With PET-OMat-S+D3(BJ) (machine-learned potential), we obtain for monoclinic Al2Te2BrI (Cm, No. 8) a lowest zone-center optical phonon frequency (negative if imaginary) of 33.02 1/cm. Calculations on TiRuNi2Ge2 (P4mm) with GGA-PBEsol yield a lowest zone-center optical phonon frequency (negative if imaginary) of 79.18 1/cm.